According to the Bethe-Salpeter equation (on r2SCAN's bands), Cs2AgBiCl6 double perovskite in Fm-3m has a BSE-calculated electron–hole binding energy of the lowest-lying spin-singlet exciton of 0.671 eV, an exciton singlet–triplet splitting of 157.8 meV, an oscillator strength f of the lowest-energy bright exciton, maximized over light polarization of 4.5 per nm³, a total oscillator strength f_tot of the first bright exciton of 4.54 per nm³, an energy of the first non-dark singlet exciton relative to the lowest singlet of 148 meV and a splitting between the lowest singlet and the lowest bright exciton of 148 meV.
According to the Bethe-Salpeter equation (on r2SCAN's bands), tetragonal ordered BaHf0.5Ti0.5O3 in P4/mmm, #123 (gap: G0W0) has a BSE-calculated electron–hole binding energy of the lowest-lying spin-singlet exciton of 0.320 eV, an energy of the first bright exciton relative to the lowest singlet of 0.000 meV, an energy of the first non-dark singlet exciton relative to the lowest singlet of 0.000 meV, a total oscillator strength f_tot of the first bright exciton of 0.53 per nm³, an oscillator strength f of the lowest-energy bright exciton, maximized over light polarization of 0.8 per nm³ and an exciton singlet–triplet splitting of 15.7 meV.
At the the Bethe-Salpeter equation (on r2SCAN's bands) level, double perovskite La2MgTiO6 (gap: HSE06) shows a BSE-calculated electron–hole binding energy of the lowest-lying spin-singlet exciton of 0.800 eV, a splitting between the lowest singlet and the lowest bright exciton of 66 meV, an energy of the first non-dark singlet exciton relative to the lowest singlet of 0.000 meV, a total oscillator strength f_tot of the first bright exciton of 0.27 per nm³, an oscillator strength f of the lowest-energy bright exciton, maximized over light polarization of 0.8 per nm³ and an exciton singlet–triplet splitting of 120.4 meV.
At the the Bethe-Salpeter equation (on r2SCAN's bands) level, tetragonal TeSeO4 in P4_2/m, #84 shows a BSE-calculated electron–hole binding energy of the lowest-lying spin-singlet exciton of 0.676 eV, a splitting between the lowest singlet and the lowest bright exciton of 9 meV, an energy of the first non-dark singlet exciton relative to the lowest singlet of 9 meV, a total oscillator strength f_tot of the first bright exciton of 5.09 per nm³, an oscillator strength f of the lowest-energy bright exciton, maximized over light polarization of 15.3 per nm³ and an exciton singlet–triplet splitting of 517.4 meV.